{"formula": "triclinic AlNbF8", "sg": "No. 2", "xc": "G0W0 from r2SCAN (with r2SCAN's spin-orbit coupling added)", "calculated least direct gap by G0W0 with spin-orbit coupling [eV]": 9.99, "calculated excess of the least direct gap over the band gap by G0W0 with spin-orbit coupling [eV]": 0.03}
{"formula": "orthorhombic GaAsO4", "sg": "No. 20", "xc": "G0W0 from r2SCAN (with r2SCAN's spin-orbit coupling added)", "calculated least direct gap by G0W0 with spin-orbit coupling [eV]": 6.71, "calculated excess of the least direct gap over the band gap by G0W0 with spin-orbit coupling [eV]": 0.00}